DFT results

CHGNet 0.3.0 (machine-learned potential) gives the bismuth ruthenium iron oxide Bi₂RuFeO₆ (P4/mmm) a unit-cell volume (10 atoms) of 125.7 Å³.
DFT-r2SCAN predicts that B₈Bi₂O₁₅ (P-1) has a unit-cell volume of 602.0 Å³ and a number of atoms in the cell of 50.